First-principles data

1. Fr₃KTe₂O₈ in P3̄m1, no. 164: r²SCAN unit-cell volume 327.3 Å³, number of formula units Z 1, volume per atom 23.38 Å³
2. alpha′H-calcium orthosilicate in Pnma, no. 62: r²SCAN unit-cell volume 356.4 Å³, number of formula units Z 4, volume per atom 12.73 Å³
3. ordered W₀.₃₇₅Mo₀.₆₂₅ in Cmm2, no. 35: PET-OMat-S (machine-learned potential) cell volume 255.0 Å³, number of atoms in the cell 16
4. Pt2CuZn5 in I4/mmm: r²SCAN cell volume 220.5 Å³, number of atoms in the cell 16
5. TiOsPb in Cmcm, no. 63: PET-OMat-S (machine-learned potential) volume of the unit cell 216.8 Å³, number of atoms in the cell 12, volume per atom 18.07 Å³
6. Rb₄AuI₂Cl in P1̄, no. 2: r²SCAN cell volume (16 atoms) 722.7 Å³
7. Zn₃SSeTe in Cm, no. 8: DFT-LDA unit cell volume 268.8 Å³, number of atoms in the cell 12, volume per atom 22.40 Å³
8. TiTaCu in P4/nmm, no. 129: r2SCAN+SOC unit cell volume 92.72 Å³, number of formula units Z 2, volume per atom 15.45 Å³
9. TiTa₂Cr in P4/mmm, no. 123: HSE cell volume 64.65 Å³, number of formula units Z 1, volume per atom 16.16 Å³
10. elpasolite-type Cs₂AgInF₆: r²SCAN unit cell volume 742.4 Å³, number of atoms in the cell 40
11. Cs₂Rb₂KNa₃S₄ in Fmm2, no. 42: GGA-PBEsol volume of the unit cell 1429 Å³, number of formula units Z 4
12. Fe3Ni4Ga in I4/mmm: r²SCAN volume of the unit cell 182.7 Å³, number of atoms in the cell 16, volume per atom 11.42 Å³
13. ZrTi₂Ir in Ama2, no. 40: GGA-PBEsol volume of the unit cell (16 atoms) 264.9 Å³
14. antiperovskite Ca₃SnO: CHGNet 0.3.0 (machine-learned potential) unit cell volume 115.0 Å³, number of formula units Z 1
15. Pb₄SnSe₅ in R3̄m, no. 166: PET-MAD-S 1.6 (machine-learned potential) unit cell volume (hexagonal axes, 30 atoms) 876.0 Å³
16. In₅AlSb₆ in Pm, no. 6: GGA-PBEsol unit cell volume 404.4 Å³, number of formula units Z 1, volume per atom 33.70 Å³
17. FeAsO₄ (iron(III) arsenate) in I4̄, no. 82: GGA-PBE cell volume (12 atoms) 227.2 Å³, volume per atom 18.93 Å³
18. HfZrMoCo in P4mm, no. 99: GGA-PBEsol unit cell volume (Z = 1) 66.31 Å³
19. Li₂WSiN₄ in I4̄, no. 82: r²SCAN unit cell volume 182.2 Å³, number of formula units Z 2
20. Na₄Mg₅Se₅Cl₄ in Pmmn, no. 59: r²SCAN unit cell volume 760.0 Å³, number of formula units Z 2, volume per atom 21.11 Å³
21. CaNi2Ge2 in I4/mmm: GGA-PBE unit cell volume 168.3 Å³, number of atoms in the cell 10, volume per atom 16.83 Å³
22. ZrCoSiH in P4/nmm: r²SCAN conventional cell volume (Z = 2) 91.76 Å³
23. CrS (chromous sulfide) in P4/nmm, no. 129: r²SCAN unit-cell volume (4 atoms) 191.9 Å³, volume per atom 47.98 Å³
24. Ba2SrCaO4 in P4/mmm: r²SCAN unit cell volume 150.0 Å³, number of formula units Z 1